Simulation summary

| crystal | symmetry | measured | functional | result |
|---|---|---|---|---|
| LaZn5 | P6/mmm | - | r2SCAN | ρ_calc 7.22 g/cm³; energy relative to the most stable decomposition products 1 meV atom⁻¹; cohesive energy per atom 2.23 eV/atom; density of states at the Fermi energy 0.34 per eV per atom |
| BaMg2 | Fd-3m | - | r2SCAN | ρ_calc 3.00 g/cm³; energy relative to the most stable decomposition products 15 meV atom⁻¹; cohesive energy per atom 1.90 eV/atom; density of states at the Fermi energy 1.25 per eV per atom |
| K2PdP2 | Cmcm | density 3.142 g/cm³ (K2PdAs2 type, X-ray) | PBE | ρ_calc 3.01 g/cm³; energy relative to the most stable decomposition products -107 meV atom⁻¹; cohesive energy per atom 3.03 eV/atom |
| Al3PS3 | Pc | - | r2SCAN+rVV10 | ρ_calc 2.32 g/cm³; energy relative to the most stable decomposition products 22 meV atom⁻¹; cohesive energy per atom 4.52 eV/atom |
| SnSb4 | R-3m | - | rev-vdW-DF2 | ρ_calc 6.83 g/cm³; density of states at the Fermi energy 0.51 per eV per atom |
| hexagonal gallium telluride | - | GaTe (monoclinic, C2/m): density 5.44 g/cm³ | r2SCAN+rVV10 | ρ_calc 5.38 g/cm³; energy relative to the most stable decomposition products -83 meV atom⁻¹; cohesive energy per atom 3.18 eV/atom |
| LiOH·H2O | C2/m | density 1.51 g/cm³ (monoclinic) | r2SCAN+rVV10 | ρ_calc 1.59 g/cm³; energy relative to the most stable decomposition products -23 meV atom⁻¹; cohesive energy per atom 3.78 eV/atom |
| K2FeAlO4 | Pc | - | r2SCAN+U | ρ_calc 3.04 g/cm³ |
| Fr3SnBr5 | Pnma | - | r2SCAN+rVV10 | ρ_calc 5.05 g/cm³; energy relative to the most stable decomposition products 31 meV atom⁻¹ |
| SrFeO2F | P4/mmm | - | r2SCAN+U | ρ_calc 5.23 g/cm³ |
| HfZrCu | P4/nmm | - | r2SCAN | ρ_calc 9.76 g/cm³; energy relative to the most stable decomposition products 0 meV atom⁻¹; cohesive energy per atom 5.46 eV/atom; density of states at the Fermi energy 0.47 per eV per atom |
| gurimite (barium orthovanadate) | - | density 5.14 g/cm³ | r2SCAN | ρ_calc 5.16 g/cm³; energy relative to the most stable decomposition products -141 meV atom⁻¹; cohesive energy per atom 6.07 eV/atom |
| AgYSe2 | P2_12_12_1 | density 5.79 g/cm³ (orthorhombic, AgErSe2 type, X-ray density) | r2SCAN | ρ_calc 5.91 g/cm³; energy relative to the most stable decomposition products 10 meV atom⁻¹; cohesive energy per atom 4.44 eV/atom |
| CaAc2Te7 | Cmcm | - | r2SCAN+rVV10 | ρ_calc 6.87 g/cm³; energy relative to the most stable decomposition products 54 meV atom⁻¹; cohesive energy per atom 4.09 eV/atom; density of states at the Fermi energy 0.37 per eV per atom |
| Sc3Ni2GaAl3 | P-6 | - | r2SCAN | ρ_calc 4.55 g/cm³; cohesive energy per atom 4.58 eV/atom; density of states at the Fermi energy 0.33 per eV per atom |
| ScRh3H2 | R-3m | - | r2SCAN | ρ_calc 8.81 g/cm³; cohesive energy per atom 4.65 eV/atom; density of states at the Fermi energy 0.53 per eV per atom |
| A15 Mo3Ge | Pm-3n | density 9.7 g/cm³ (cubic) | r2SCAN | ρ_calc 9.96 g/cm³; energy relative to the most stable decomposition products -85 meV atom⁻¹; cohesive energy per atom 5.35 eV/atom; density of states at the Fermi energy 0.46 per eV per atom |
| NaAgHfF6 | P-6 | - | r2SCAN | ρ_calc 6.59 g/cm³; cohesive energy per atom 4.94 eV/atom |
| Cs2LiMn(CN)6 | Fm-3m | - | r2SCAN | ρ_calc 2.68 g/cm³; energy relative to the most stable decomposition products 161 meV atom⁻¹; cohesive energy per atom 5.25 eV/atom |
| LaLu5Ru2Rh2 | P4/mmm | - | r2SCAN | ρ_calc 11.05 g/cm³; energy relative to the most stable decomposition products 24 meV atom⁻¹; cohesive energy per atom 5.54 eV/atom; density of states at the Fermi energy 0.60 per eV per atom |
| MnPtBeGa | I-4m2 | - | r2SCAN | ρ_calc 10.51 g/cm³; cohesive energy per atom 4.33 eV/atom; density of states at the Fermi energy 0.315 per eV per atom |
| Y3Rh2ZnSn3 | P-62m | - | r2SCAN | ρ_calc 7.67 g/cm³; energy relative to the most stable decomposition products 69 meV atom⁻¹; cohesive energy per atom 4.61 eV/atom; density of states at the Fermi energy 0.37 per eV per atom |
| MnF4 | P43212 | - | r2SCAN+U | ρ_calc 1.87 g/cm³; energy relative to the most stable decomposition products 23 meV atom⁻¹ |
| LaPt2 | Cmmm | - | PBE | ρ_calc 12.60 g/cm³; energy relative to the most stable decomposition products 82 meV atom⁻¹; cohesive energy per atom 6.09 eV/atom; density of states at the Fermi energy 0.74 per eV per atom |
| InGeTe3 | R-3 | - | r2SCAN+rVV10 | ρ_calc 5.95 g/cm³; energy relative to the most stable decomposition products -39 meV atom⁻¹; cohesive energy per atom 3.11 eV/atom |
| Tl4Hg3O4 | P2/m | - | r2SCAN | ρ_calc 9.44 g/cm³; cohesive energy per atom 2.48 eV/atom |
| KAuS2 | Pmmm | - | PBEsol | ρ_calc 4.83 g/cm³ |
| CaBiO2I | Amm2 | - | r2SCAN+rVV10 | ρ_calc 6.05 g/cm³; energy relative to the most stable decomposition products 51 meV atom⁻¹; cohesive energy per atom 4.38 eV/atom |
| Mn5Sb2O12 | I41/acd | - | r2SCAN | ρ_calc 5.47 g/cm³; energy relative to the most stable decomposition products 145 meV atom⁻¹; cohesive energy per atom 4.66 eV/atom |
| Th7Rh3 | P63mc | density 11.5 g/cm³ (D10_2, pycnometry) | r2SCAN | ρ_calc 11.76 g/cm³; energy relative to the most stable decomposition products -1 meV atom⁻¹; cohesive energy per atom 6.40 eV/atom; density of states at the Fermi energy 1.04 per eV per atom |
| Hf3Ir3Ge2Sb | P-62m | - | r2SCAN | ρ_calc 14.71 g/cm³; cohesive energy per atom 6.41 eV/atom; density of states at the Fermi energy 0.432 per eV per atom |
| ScWN3 | R3c | - | r2SCAN | ρ_calc 7.78 g/cm³; cohesive energy per atom 6.38 eV/atom |